| Compound | Symmetry | System | Method | Result |
|---|---|---|---|---|
| zincblende aluminum phosphide | - | -1% biaxial strain in the (110) plane | SevenNet-0 (machine-learned potential) | atomic volume 20.6 A^3/atom |
| La<sub>8</sub>GeSe<sub>3</sub>S<sub>4</sub>(0001) surface | R-3m, #166 | top layer 4 La, then GeSe<sub>3</sub> | r²SCAN+rVV10 | E<sub>vac</sub> − E<sub>F</sub> 3.36 eV |